DFT results

WAl$_5$ (0001) surface (P6$_3$22), terminated by 3 Al, with WAl$_2$ beneath and, on the other side, WAl$_2$-terminated, with 3 Al beneath by r2SCAN → averaged surface energy E$_{surf}$ 1.74 J m-2, mean tensile surface stress τ (in-plane average) 3.7 N/m
W$_2$FeB$_2$ (1 1 0) surface (P4/mbm), terminated by a half-occupied layer of B, with W beneath and, on the other side, terminated by a half-occupied layer of B, with W$_2$B$_2$ beneath by r2SCAN → averaged surface energy E$_{surf}$ 3.50 J m-2, mean tensile surface stress τ (in-plane average) 3.4 N/m
CdAl$_4$As$_4$Se (01$\bar{1}$20) surface (R3m), Se-terminated, with CdAl$_4$As$_4$ beneath and, on the other side, CdAl$_4$As$_4$-terminated, with Se beneath by r2SCAN → averaged surface energy E$_{surf}$ 0.75 J m-2, filled surface-state position with respect to the VB maximum 0.29 eV, energy separation of unfilled surface states below the conduction-band bottom 0.57 eV, mean tensile surface stress τ (in-plane average) 0.5 N/m